Simulation summary

compound  symmetry  theory  result
AsBr5Mg4  P-62m, hexagonal  LDA  cell volume 274.7 Å³; number of formula units Z 1
hexagonal ordered Zr$_2$In$_{0.5}$Ga$_{0.5}$  P$\bar{6}$m2  MACE-MPA-0 (machine-learned potential)  conventional cell volume (6 atoms) 127.5 Å³; volume per atom 21.25 Å³
rhombohedral BaGa$_2$TiO$_6$  R$\bar{3}$m  r2SCAN  volume of the conventional unit cell (hexagonal axes) 2854 Å³; number of formula units Z 24
orthorhombic Sc$_6$Co$_3$InGa$_2$  Cmmm  PET-OMat-S (machine-learned potential)  unit cell volume 426.0 Å³; number of formula units Z 2
orthorhombic V$_3$Sb  Cmcm  PBEsol  unit cell volume (16 atoms) 236.8 Å³; volume per atom 14.80 Å³
orthorhombic SiP$_2$  Pbam  r2SCAN  cell volume V (Z = 8) 528.0 Å³
monoclinic AgMgPS$_2$O$_2$  C2  HSE06  volume of the conventional unit cell 267.6 Å³; number of formula units Z 2; volume per atom 19.11 Å³
orthorhombic Cu$_4$SnS$_4$  -  r2SCAN  unit cell volume (Z = 4) 658.1 Å³
rhombohedral CaZnSi$_2$  R$\bar{3}$m  LDA  unit cell volume (hexagonal axes, Z = 3) 220.3 Å³
monoclinic SiSSe  C2/m  r2SCAN+D3(BJ)  unit-cell volume 313.8 Å³; number of formula units Z 4
delta-Bi$_2$O$_3$  Pn$\bar{3}$m  PBEsol  unit-cell volume 172.5 Å³; number of atoms in the cell 10
HfSi3C2Ge2  P3m1  MACE-MPA-0 (machine-learned potential)  unit cell volume 120.6 Å³; number of formula units Z 1; volume per atom 15.08 Å³
orthorhombic PdNiGeSi  Pmn2$_1$  PBE  volume of the conventional unit cell 115.8 Å³; number of atoms in the cell 8
tetragonal ZnNH  P4/nmm  rev-vdW-DF2  cell volume (6 atoms) 62.34 Å³; volume per atom 10.39 Å³
tetragonal NbTiN$_2$  P4/mmm  rev-vdW-DF2  unit cell volume (Z = 1) 40.97 Å³
AlSb3  P3m1  r2SCAN+rVV10  unit-cell volume 121.7 Å³; number of formula units Z 1
rock-salt SrSe  Fm$\bar{3}$m  PET-MAD-S 1.6+D3(BJ) (machine-learned potential)  unit cell volume (8 atoms) 242.1 Å³
orthorhombic HfSiO$_4$  Pmc2$_1$  MACE-MPA-0 (machine-learned potential)  volume of the unit cell 208.7 Å³; number of formula units Z 2; volume per atom 17.39 Å³
HgNa2SSe3Sn  Cm  PBEsol  unit cell volume (16 atoms) 469.7 Å³; volume per atom 29.35 Å³
orthorhombic CsMnScS$_3$  Cmcm  r2SCAN+rVV10  unit-cell volume (24 atoms) 600.0 Å³
rhombohedral Mg$_2$Cd$_3$S$_3$Se$_2$  R3m  OFR2  cell volume V (hexagonal axes) 753.3 Å³; number of formula units Z 3
trigonal TiNb$_3$Sn$_2$C$_2$  P3m1  r2SCAN  cell volume (Z = 1) 125.4 Å³
Ba2CoGaO5  Ima2  PBE+U  unit cell volume 550.1 Å³; number of atoms in the cell 36
orthorhombic FeV$_3$O$_8$  Amm2  r2SCAN+U  conventional cell volume 244.1 Å³; number of formula units Z 2
cubic CdSb$_2$  Pa$\bar{3}$  LDA  cell volume 330.4 Å³; number of formula units Z 4; volume per atom 27.53 Å³
tetragonal KInSn$_2$O$_6$  P4/mmm  MACE-MPA-0 (machine-learned potential)  unit cell volume (Z = 1) 134.9 Å³
orthorhombic ordered Mg$_{0.75}$Cd$_{0.25}$S  Pmn2$_1$  r2SCAN  cell volume V (16 atoms) 373.3 Å³
rhombohedral K$_3$RbPbP$_2$  R3m  PET-MAD-S 1.6 (machine-learned potential)  volume of the conventional unit cell (hexagonal axes, Z = 3) 818.1 Å³
trigonal SrMgVF$_6$  P$\bar{3}$1c  r2SCAN+U  unit cell volume 256.3 Å³; number of formula units Z 2
La2V5Sb3  Cmcm  r2SCAN+rVV10  unit cell volume (Z = 4) 886.0 Å³; volume per atom 22.15 Å³
monoclinic LuInAl$_2$O$_6$  Cm  PBEsol  unit cell volume (20 atoms) 239.7 Å³
tetragonal Rh$_2$NiIn$_4$  I4/mmm  r2SCAN  volume of the conventional unit cell (14 atoms) 252.9 Å³; volume per atom 18.06 Å³